Calculated properties

When PdCuO2 (P42/mmc, No. 131) is calculated with r²SCAN+U, the unit cell volume is 186.6 Å³ and the number of atoms in the cell is 16.